DFT results

| crystal | space group | theory | result |
|---|---|---|---|
| tetragonal PbHfBa2O6 | P4/mmm, #123 | PBE | cell volume V (Z = 1) 155.5 Å³; volume per atom 15.55 Å³ |
| triclinic PtCa35N12Te18 | P1, #1 | r²SCAN+rVV10 | conventional cell volume (66 atoms) 1608 Å³; volume per atom 24.37 Å³ |
| ilmenite-type ZnGeO3 | R-3, #148 | PBEsol | unit-cell volume (hexagonal axes, Z = 6) 298.2 Å³ |
| hexagonal MoTa2N3 | P-6, #174 | MACE-MPA-0 (machine-learned potential) | cell volume 65.73 Å³; number of formula units Z 1; volume per atom 10.95 Å³ |